Calculated properties

## Ge1 O1 S2 Sr1 in P2_12_12_1, No. 19
r2SCAN results
Bader partial charge averaged over Sr sites: 1.62 e
Bader partial charge averaged over Ge sites: 1.91 e
Bader partial charge averaged over O sites: -1.33 e
Bader partial charge averaged over S sites: -1.10 e

## SnGeSi4 in P3m1
PBEsol results
Hill-averaged shear modulus G_H: 46.65 GPa
Young's modulus E in the Hill approximation: 116.0 GPa
C11: 139.2 GPa
C12: 45.31 GPa
C13: 36.76 GPa
C33: 161.8 GPa

## Ta3 V2 W4 in P-3m1, No. 164
r2SCAN results
n(Ta 5d) per atom summed over filled states: 4.1
E_F-referenced center of mass of the occupied Ta 5d partial DOS: -2.13 eV
n(V 3d) per atom summed over filled states: 3.8
E_F-referenced center of mass of the occupied V 3d partial DOS: -1.47 eV
n(W 5d) per atom summed over filled states: 5.0
E_F-referenced center of mass of the occupied W 5d partial DOS: -2.11 eV

## Ti11B18C2 in R-3m
r2SCAN results
theoretical density: 4.57 g/cm3
decomposition energy (negative if stable): 4 meV per atom
atomisation energy per atom: 6.84 eV/atom
electronic density of states at the Fermi level N(E_F): 0.14 per eV per atom